Computed values

Hf3C2F (P-3m1) | r2SCAN-L | volume of the unit cell (6 atoms): 79.35 Å³ | volume per atom: 13.22 Å³
AuCuAl (Ama2) | DFT-PBEsol | volume of the unit cell (Z = 4): 170.3 Å³
PdSn3Bi3 (I4mm) | PET-MAD-S 1.6 (machine-learned potential) | unit-cell volume (Z = 2): 375.3 Å³
HKO (P21/c) | DFT-r2SCAN | conventional cell volume (Z = 4): 162.6 Å³
TaNb2MoP4 (P3m1) | mBEEF | unit cell volume (8 atoms): 121.5 Å³ | volume per atom: 15.19 Å³
ScZrSnN (P-6m2) | DFT-PBEsol | cell volume: 133.0 Å³ | number of formula units Z: 2
AlB2-type CrB2 (P6/mmm) | AM05 | conventional cell volume: 22.02 Å³ | number of atoms in the cell: 3 | volume per atom: 7.340 Å³
NaMg2GaTe4 (sodium magnesium gallium telluride) (Pnma) | r2SCAN+rVV10 | cell volume (Z = 4): 1070 Å³ | volume per atom: 33.44 Å³
Ti-Rh-Ir compound Ti3RhIr8 (P2/m) | DFT-PBEsol | volume of the unit cell: 168.5 Å³ | number of atoms in the cell: 12
AlNaP2S3Se3 (P1) | r2SCAN+D3(BJ) | volume of the conventional unit cell (10 atoms): 224.3 Å³
RbKSnO3 (C2/c) | DFT-r2SCAN | volume of the unit cell: 447.8 Å³ | number of formula units Z: 4 | volume per atom: 18.66 Å³
LaAuO2 (lanthanum gold oxide) (Pnnm) | DFT-r2SCAN | unit cell volume: 136.3 Å³ | number of atoms in the cell: 8 | volume per atom: 17.03 Å³
PdB (palladium boride) (Cmcm) | PET-OMat-S (machine-learned potential) (remark: doubtful: it relaxed to a cell whose proportions differ from the given one's by over 8%) | unit cell volume: 86.10 Å³ | number of formula units Z: 4 | volume per atom: 10.76 Å³
NaCa2TaO5 (sodium calcium tantalum oxide) (Immm) | CAM-B3LYP | volume of the unit cell: 253.1 Å³ | number of formula units Z: 2 | volume per atom: 14.06 Å³
ordered Au2Sn0.5Si0.5Bi2 (Pm) | PET-MAD-S 1.6 (machine-learned potential) | volume of the conventional unit cell (10 atoms): 257.5 Å³ | volume per atom: 25.75 Å³
RbCuVO4 (rubidium copper vanadium oxide) (P31c) | PBE+U | unit cell volume: 254.1 Å³ | number of formula units Z: 2 | volume per atom: 18.15 Å³
BaCu2TiS4 (barium copper titanium sulfide) (I222) | DFT-HSE06 | volume of the conventional unit cell: 369.6 Å³ | number of atoms in the cell: 16 | volume per atom: 23.10 Å³
Pd5Si (palladium silicide) (R32) | DFT-PBEsol | volume of the unit cell (hexagonal axes, 18 atoms): 254.2 Å³
tetragonal zircon BiO4V (I41/amd) | DFT-HSE06 | unit cell volume: 343.1 Å³ | number of formula units Z: 4 | volume per atom: 14.30 Å³
Sr2ZrPbO6 (strontium zirconium lead oxide) (P4/mmm) | SevenNet-l3i5 (machine-learned potential) | unit cell volume: 152.5 Å³ | number of atoms in the cell: 10
AsS5YZr (P63mc) | r2SCAN+rVV10 | conventional cell volume: 365.6 Å³ | number of atoms in the cell: 16 | volume per atom: 22.85 Å³
K4MgTi4Te9 (potassium magnesium titanium telluride) (P3m1) | DFT-r2SCAN | volume of the unit cell: 564.5 Å³ | number of atoms in the cell: 18 | volume per atom: 31.36 Å³
NaBiS2 (sodium bismuth sulfide) (R-3m) | DFT-r2SCAN | unit-cell volume (hexagonal axes): 286.7 Å³ | number of atoms in the cell: 12
CaAgSn (Imm2) | DFT-r2SCAN | cell volume V: 886.3 Å³ | number of atoms in the cell: 36 | volume per atom: 24.62 Å³